Simulation summary

Task: estimate the DFT-r2SCAN result for La2Pd3Ga9 [C2/c, monoclinic].
Answer: electronic DOS at the Fermi energy 0.36 per eV per atom

Task: estimate the r²SCAN+rVV10 result for La6AgTe5 [C2/m, monoclinic].
Answer: electronic DOS at the Fermi energy 0.59 per eV per atom

Task: estimate the DFT-r2SCAN result for PtAu5Zn8 [I-4, tetragonal].
Answer: electronic DOS at the Fermi energy 0.29 per eV per atom

Task: estimate the DFT-r2SCAN result for TiRuSn [Pnma, orthorhombic].
Answer: electronic DOS at the Fermi energy 0.43 per eV per atom